compound & space group & functional & result \\
\hline
monoclinic SnAu4Pd & C2/m & r2SCAN meta-GGA & mean Bader charge (Pd) -0.05 e; mean Bader charge (Au) -0.21 e; mean Bader charge (Sn) 0.89 e \\
monoclinic MnLa2O6 & C2/c & r2SCAN+U & hole mass (at 8° from the normal to the ab plane) 2.2 m_e; hole mass (at 8° from a) 2.5 m_e; hole mass (along b) 13 m_e \\